Calculated properties

r²SCAN gives tetragonal O5 Se2 Ti2 Y2 (I4/mmm) an averaged LO-phonon energy E_LO of 64 meV.
r2SCAN+rVV10 and r2SCAN gives hexagonal B2 Bi2 O7 Sr1 (P63/m) an averaged LO-phonon energy E_LO of 49 meV.
r²SCAN predicts that tetragonal Al1 Cu2 Ga1 Se4 (I-42m) has an averaged LO-phonon energy E_LO of 34 meV.
r²SCAN gives Sr3Mg2Cu2P4 (P-3m1) an averaged LO-phonon energy E_LO of 34 meV.
r2SCAN+rVV10 and r2SCAN predicts that cubic Al1 Sb1 (F-43m) has an averaged LO-phonon energy E_LO of 42 meV.
r²SCAN gives tetragonal Ca2 N1 Sb1 Sr1 (P4/mmm) an averaged LO-phonon energy E_LO of 35 meV.
r²SCAN gives tetragonal Al1 Cu2 Ga1 S4 (I-42m) an averaged LO-phonon energy E_LO of 43 meV.
r²SCAN gives monoclinic As3 Ge2 Mg2 P1 (C2) an averaged LO-phonon energy E_LO of 40 meV.
r2SCAN+rVV10 and r2SCAN gives triclinic In1 P1 S1 Se3 (P1) an averaged LO-phonon energy E_LO of 22 meV.
r²SCAN predicts that tetragonal Bi2 Hf3 Pd4 Sb2 (I-42m) has an averaged LO-phonon energy E_LO of 22 meV.
r²SCAN predicts that tetragonal Al1 Cu2 In1 Se4 (I-42m) has an averaged LO-phonon energy E_LO of 28 meV.
r2SCAN+rVV10 and r2SCAN predicts that trigonal Mo1 S2 Se4 W2 (P3m1) has an averaged LO-phonon energy E_LO of 35 meV.